DFT results

Ni2RuPtAl4 in R-3m | r2SCAN | width of hyperbolic range 0.00 eV | mean interband ε2 from 800 to 2500 nm 33